Simulation summary

r2SCAN predicts that CsMgMnBi2 (P42/mmc) has a calculated band gap of 0.00 eV.